Calculated properties

Pd₃Mg (I4/mmm, no. 139)
functional: PET-OMAD-S (machine-learned potential)
cell volume (8 atoms): 119.6 Å³
volume per atom: 14.94 Å³

NiCu₂ (C2/m, no. 12)
functional: PBE
unit cell volume (Z = 4): 138.4 Å³
volume per atom: 11.54 Å³

BaSr2F (Fd-3m)
functional: r²SCAN+rVV10
unit-cell volume (32 atoms): 1457 Å³
volume per atom: 45.52 Å³

In₂GaBN₄ (I4̄2m, no. 121)
functional: PBEsol
conventional cell volume: 183.6 Å³
number of atoms in the cell: 16
volume per atom: 11.48 Å³

TaCu₂ (P6/mmm, no. 191)
functional: r²SCAN+SOC
cell volume V (3 atoms): 40.42 Å³
volume per atom: 13.47 Å³

Ta₂WN₃ (R32, no. 155)
functional: revPBE
cell volume V (hexagonal axes, 18 atoms): 195.2 Å³

Sr2HfZrO6 (Pmm2)
functional: PET-OMat-S (machine-learned potential)
conventional cell volume: 144.0 Å³
number of formula units Z: 1
volume per atom: 14.40 Å³

Hf2RhAu3 (P4mm)
functional: LDA
unit cell volume (Z = 1): 101.6 Å³
volume per atom: 16.94 Å³